DFT results

According to rVV10, Zr4InGeN2 in P-6m2, No. 187 has a unit cell volume (8 atoms) of 136.8 Å³.
At the DFT (PBEsol) level, Ag4Ir5 in I4/mmm shows a cell volume of 272.1 Å³ and a number of formula units Z of 2.
According to DFT (PBE), RbGeCl3 in P2_1/m, No. 11 has a unit cell volume (Z = 2) of 344.5 Å³.
According to MACE-MPA-0 (machine-learned potential), Hg5STe4 in R3m, No. 160 has a unit-cell volume (hexagonal axes, 30 atoms) of 1053 Å³.
According to DFT-LDA, half-Heusler NbFeSb has a unit cell volume of 202.3 Å³, a number of formula units Z of 4 and a volume per atom of 16.86 Å³.
At the PBE+D3(BJ) level, 4H-SnS2 in P6_3mc, No. 186 shows a unit cell volume of 135.4 Å³, a number of atoms in the cell of 6 and a volume per atom of 22.57 Å³.
At the DFT (PBEsol) level, AlB2N2P in I-4m2, No. 119 shows a conventional cell volume (Z = 2) of 111.9 Å³ and a volume per atom of 9.325 Å³.
According to r2SCAN meta-GGA, KCuCl2F in I4/mcm, No. 140 has a conventional cell volume of 403.0 Å³ and a number of formula units Z of 4.
At the r2SCAN meta-GGA level, C15 CaPt2 shows a volume of the unit cell of 448.2 Å³ and a number of atoms in the cell of 24.
According to HSE06+D3, MgAl2Se4 in R-3m, No. 166 has a unit cell volume (hexagonal axes, Z = 3) of 481.7 Å³.
At the PBE+D3(BJ) level, WHfMoReSe8 in Pmm2, No. 25 shows a volume of the unit cell of 245.1 Å³ and a number of atoms in the cell of 12.
According to r2SCAN+rVV10, Ag2BeSnSe4 in I-42m has a unit cell volume (Z = 2) of 385.3 Å³.
At the PET-OMat-S (machine-learned potential) level, Pd3Sn2Sb2 in Cm, No. 8 shows a unit cell volume of 301.4 Å³, a number of formula units Z of 2 and a volume per atom of 21.53 Å³.
At the r2SCAN+rVV10 level, SrBi3O4Cl3 in I4mm, No. 107 shows a cell volume V of 413.4 Å³ and a number of atoms in the cell of 22.
According to DFT (PBE), Zr2Zn in I4/mmm, No. 139 (remark: doubtful) has a conventional cell volume (Z = 2) of 123.2 Å³.
At the DFT (PBE) level, Y2WRuB4 in Pmn21 shows a volume of the conventional unit cell of 205.8 Å³ and a number of formula units Z of 2.
At the r2SCAN+rVV10 level, CoSc3O6 in R-3 shows a cell volume (hexagonal axes, 60 atoms) of 653.4 Å³.
At the r2SCAN meta-GGA level, Hf12GaC9Bi6 in P-31m, No. 162 shows a cell volume (28 atoms) of 518.0 Å³.
At the r2SCAN meta-GGA level, Pt8Al in I4/mmm, No. 139 shows a unit cell volume (Z = 2) of 270.5 Å³ and a volume per atom of 15.03 Å³.
At the N12 level, Y2CdCu in P4/mmm, No. 123 shows a cell volume V (Z = 1) of 92.81 Å³ and a volume per atom of 23.20 Å³.
According to PBEsol+D3(BJ), BaMgZnGa2 in F222, No. 22 has a unit-cell volume of 438.6 Å³, a number of formula units Z of 4 and a volume per atom of 21.93 Å³.
At the MACE-MPA-0 (machine-learned potential) level, MnFeCo16 in C2/m, No. 12 shows a unit cell volume (36 atoms) of 398.8 Å³.
At the WC level, marcasite-type RuTe2 in Pnnm shows a unit cell volume (6 atoms) of 134.8 Å³.
According to r2SCAN meta-GGA, AgCuIn2 in P-6m2, No. 187 has a cell volume of 76.80 Å³ and a number of formula units Z of 1.